hexagonal Zr3Nb2Ge3 in P63/mcm, #193
functional: DFT (r2SCAN)
resistivity at 300 K of a square wire 8 nm wide in r2SCAN, with any correction for spin-orbit coupling: 40.8 μΩ cm
Drude lifetime of the electrons at 300 K in r2SCAN, with any correction for spin-orbit coupling: 10.8 fs
phonon-limited resistivity at 77 K by Ziman's formula in r2SCAN, with any correction for spin-orbit coupling: 9.09 μΩ cm
plasma energy in r2SCAN, with any correction for spin-orbit coupling: 2.71 eV
rise of the phonon-limited resistivity with temperature at 300 K: 0.366 % per K
ratio of the highest to the lowest resistivity by direction in r2SCAN, with any correction for spin-orbit coupling: 3.31

hexagonal AlZr3N2 in P63/mmc, #194
functional: DFT (r2SCAN)
resistivity at 300 K of a square wire 8 nm wide in r2SCAN, with any correction for spin-orbit coupling: 83.6 μΩ cm
Drude lifetime of the electrons at 300 K in r2SCAN, with any correction for spin-orbit coupling: 10.3 fs
phonon-limited resistivity at 77 K by Ziman's formula in r2SCAN, with any correction for spin-orbit coupling: 6.22 μΩ cm
plasma energy in r2SCAN, with any correction for spin-orbit coupling: 2.72 eV
rise of the phonon-limited resistivity with temperature at 300 K in r2SCAN, with any correction for spin-orbit coupling: 0.419 % per K
ratio of the highest to the lowest resistivity by direction in r2SCAN, with any correction for spin-orbit coupling: 1.14

hexagonal Zr2SiSe in P63/mmc, #194, spin-orbit: if heavy
functional: DFT (r2SCAN)
resistivity at 300 K of a square wire 8 nm wide in r2SCAN, with any correction for spin-orbit coupling: 52.4 μΩ cm

monoclinic ScZr2N3 in C2/m, #12, spin-orbit: if heavy
functional: DFT (r2SCAN)
resistivity at 300 K of a square wire 8 nm wide in r2SCAN, with any correction for spin-orbit coupling: 31.2 μΩ cm

Ti2CSe in P63/mmc
functional: DFT (r2SCAN)
resistivity at 300 K of a square wire 8 nm wide in r2SCAN, with any correction for spin-orbit coupling: 48.6 μΩ cm
Drude lifetime of the electrons at 300 K in r2SCAN, with any correction for spin-orbit coupling: 30.3 fs
phonon-limited resistivity at 77 K by Ziman's formula in r2SCAN, with any correction for spin-orbit coupling: 1.31 μΩ cm
plasma energy in r2SCAN, with any correction for spin-orbit coupling: 2.70 eV
rise of the phonon-limited resistivity with temperature at 300 K in r2SCAN, with any correction for spin-orbit coupling: 0.461 % per K
ratio of the highest to the lowest resistivity by direction in r2SCAN, with any correction for spin-orbit coupling: 1.27